Q: What does r2SCAN give for Ir<sub>2</sub>TaAl [P4/mmm, no. 123]?
A: The quadrupole asymmetry parameter for tantalum is 0.00, the electric field gradient (EFG) V<sub>zz</sub> at aluminum nuclei is -0.20 ×10²¹ V/m² and the quadrupole asymmetry parameter for aluminum is 0.00.

Q: What does r2SCAN give for Ca<sub>2</sub>Pd<sub>3</sub>Ge [R-3m, no. 166]?
A: The worst-axis resistivity scaling figure of merit ρ<sub>0</sub> × λ is 27.6 ×10⁻¹⁶ Ω m².

Q: What does HSE06 give for CoSb2-type iridium pernitride?
A: The cell length a is 4.817 Å, the b-axis lattice constant is 4.885 Å, the cell parameter along the c axis is 4.858 Å, the volumetric mass density is 13.45 g cm⁻³, the average distance from each atom to its closest neighbor is 1.620 Å and the cell angle beta (conventional cell) is 107.9 deg.

Q: What does r2SCAN give for a random alloy of Mo1.5Ni0.5B [I4/mcm]?
A: The ΔH<sub>mix</sub> is 87.2 meV/atom, the regular-solution interaction parameter is 0.698 eV per shared site, the volumetric mass density is 8.95 g cm⁻³ and the excess volume relative to Vegard's law is 2.0 %.

Task: estimate the r2SCAN with HSE06 band edges result for P<sub>Si</sub> in La<sub>4</sub>Si<sub>2</sub>O<sub>7</sub>Se<sub>3</sub> [I4<sub>1</sub>/amd, no. 141] (in the growth regime where the defect forms most readily).
Answer: E<sub>f</sub>(q = +1, E<sub>F</sub> = E<sub>VBM</sub>) -0.68 eV and E<sub>f</sub>(q = -1, E<sub>F</sub> = E<sub>VBM</sub>) 4.41 eV

Task: estimate the r2SCAN result for HfVGa [I4/mmm, no. 139] (remark: metallic, and in good metals electrons carry most of the heat).
Answer: Pugh's ratio B/G 1.76, P-wave velocity V<sub>P</sub> 4.88 km s⁻¹, S-wave velocity V<sub>S</sub> 2.78 km s⁻¹, mean sound speed 3.08 km s⁻¹, Debye temperature θ<sub>D</sub> 357 K and amorphous limit of the lattice thermal conductivity 0.88 W/m·K

Q: What does HSE06 give for TaRhCo [P6<sub>3</sub>/mmc, no. 194] (+3% biaxial (0001) strain at constant perpendicular cell length)?
A: The softest optical mode frequency at q = 0 (negative if unstable) is 67.38 1/cm.

Task: estimate the r2SCAN result for red lead [Pbam, no. 55].
Answer: peak center of the strongest Raman line 320 1/cm, percentage of the total Raman spectral area in the strongest line 31, scattering efficiency of the strongest Raman-active phonon 1400 ×10⁻⁹ per cm per sr, total Raman scattering efficiency S 4600 ×10⁻⁹ per cm per sr and average electronic permittivity ε<sub>el</sub> 5.91